Computed values

Calculations on RaPdPoO6 (P312) with r²SCAN yield a unit cell volume of 150.5 Å³, a number of formula units Z of 1 and a volume per atom of 16.72 Å³.
With HSEsol, we obtain for Ag8Zn15Al8Sn2Te31 (P1) a unit cell volume (64 atoms) of 1878 Å³ and a volume per atom of 29.34 Å³.
With r²SCAN, we obtain for Na3AgO (Pm-3m) a unit cell volume of 96.90 Å³, a number of atoms in the cell of 5 and a volume per atom of 19.38 Å³.
With LAK, we obtain for GaAl3Sb3As (Pmm2) a unit cell volume of 231.4 Å³ and a number of formula units Z of 1.
With r2SCAN+U+rVV10, we obtain for Mg2FeI6 (C2/m) a unit cell volume (Z = 2) of 605.7 Å³.
Calculations on SrHfCoAs2 (I-4m2) with GGA-PBEsol yield a unit cell volume of 206.4 Å³, a number of atoms in the cell of 10 and a volume per atom of 20.64 Å³.
Calculations on BeCuAgGeS4 (I-4) with r2SCAN+SOC yield a unit cell volume of 295.4 Å³, a number of atoms in the cell of 16 and a volume per atom of 18.46 Å³.
Calculations on InGa5Sc2N8 (P-42m) with r2SCAN+rVV10 yield a unit cell volume of 200.2 Å³ and a number of formula units Z of 1.
Calculations on CrB-type yttrium monosilicide (Cmcm) with AM05 yield a unit cell volume of 168.2 Å³ and a number of atoms in the cell of 8.
Calculations on rock-salt tin selenide with GGA-PBEsol yield a unit cell volume of 210.2 Å³, a number of formula units Z of 4 and a volume per atom of 26.28 Å³.
With r²SCAN, we obtain for beta-tungsten a unit cell volume (8 atoms) of 129.1 Å³.
Calculations on InGa2NpI6 (R3) with r2SCAN+U yield a unit cell volume (hexagonal axes, Z = 3) of 1319 Å³ and a volume per atom of 43.98 Å³.
With r²SCAN, we obtain for LuNiGe2 (Immm) a unit cell volume (Z = 8) of 538.6 Å³.
Calculations on Ni4AgCuSn2 (R3m) with PET-OMat-S (machine-learned potential) yield a unit cell volume (hexagonal axes) of 340.7 Å³ and a number of atoms in the cell of 24.
With PET-OMAD-S (machine-learned potential), we obtain for vacancy-ordered double perovskite potassium hexabromostannate (Fm-3m) a unit cell volume (36 atoms) of 1165 Å³.
Calculations on Tb8P2Se7 (P-31m) with r²SCAN yield a unit cell volume (17 atoms) of 424.7 Å³.
Calculations on LaCuGa3 (Fmm2) with r2SCAN+D3(BJ)-ATM+SOC yield a unit cell volume of 376.1 Å³ and a number of formula units Z of 4.
With r2SCAN+rVV10, we obtain for Y2ReRu2 (Immm) a unit cell volume (Z = 2) of 199.8 Å³.
Calculations on Zr2Zn3Si (Pmm2) with GGA-PBEsol yield a unit cell volume (6 atoms) of 97.39 Å³.
Calculations on barium arsenate (Ba3(AsO4)2) (R-3m) with r²SCAN yield a unit cell volume (hexagonal axes, Z = 3) of 616.6 Å³.
Calculations on BaTiS4 (C2/c) with HSE06 yield a unit cell volume of 668.9 Å³, a number of atoms in the cell of 24 and a volume per atom of 27.87 Å³.
Calculations on ScIn3N4 (P-43m) with MACE-MPA-0 (machine-learned potential) yield a unit cell volume (8 atoms) of 126.1 Å³.
Calculations on carobbiite (potassium fluoride) with PBE+D4 yield a unit cell volume (Z = 4) of 157.1 Å³.
With Stillinger-Weber (force field), we obtain for Zn4SeTe2S (Cm) a unit cell volume of 398.7 Å³ and a number of atoms in the cell of 16.